Simulation summary

Sr2Mg4Bi3Sb [Amm2] by r2SCAN+rVV10 (remark: doubtful) => orientationally averaged effective hole mass (harmonic average) 0.287 mₑ
skutterudite iridium triarsenide, substitutional tellurium on the arsenic site (TeAs) by r2SCAN with HSE06 band edges (remark: further charges may be stable) => (+/−) transition level above the valence band 0.25 eV, (+/−) transition level below the conduction band 0.50 eV
full-Heusler Co₂FeSi(110)/L12-ordered CuAu₃(110) interface by r2SCAN+rVV10 => separation work 3.05 J/m2, shortest nearest-neighbour distance across the interface 2.62 Å, ΔΦ (Co₂FeSi relative to CuAu₃) -0.204 eV
cubic Ca₄As₂Se [Fd3̄m, cubic] by r2SCAN+rVV10 => mass-specific isochoric heat capacity at 298 K 0.426 J g⁻¹ K⁻¹
PdIn2 [I4/mcm] by PBEsol => DOS within ~0.4 eV of E_F 0.393 states/eV per atom, highest Γ-point phonon frequency of the simulation cell 207.9 cm-1
monoclinic RhRuSe₄ [P2₁/c, monoclinic] by r2SCAN => real part of the dielectric function at 633 nm 20, optical dielectric constant (imaginary part, 633 nm) 13
cubic Nb₄Ga₂C [Fd3̄m, cubic] by r2SCAN => shear modulus 111 GPa, Young's modulus E 281 GPa, Poisson ratio (ν) 0.27, ρ 8.18 g/cm3, B 205 GPa, universal elastic anisotropy index 0.11
monoclinic CeFe₂F₈ [Cm, monoclinic] by r2SCAN+U => computed minimum vertical gap between the valence and conduction bands 0.31 eV